Calculated properties

Within the study of adsorption in HSE06+D4 (starting from r²SCAN's structures), the (010) surface of HfZr2Bi3 (Cmcm) is found to have an energy change on hydrogen adsorption using the HSE06 hybrid functional with Grimme's D4 dispersion of -1.11 eV.
The (01$\bar{1}$2) facet of Ga$_2$Ti$_5$N$_3$ (R$\bar{3}$m, No. 166) was studied in the study of adsorption in HSE06+D4 (starting from r²SCAN's structures), where its energy change on hydrogen adsorption using the HSE06 hybrid functional with Grimme's D4 dispersion equals -0.72 eV, its HSE06-D4 adsorption energy of OH equals -1.57 eV and its E$_{ads}$(H) − E$_{ads}$(OH) (HSE06+D4) equals 0.85 eV.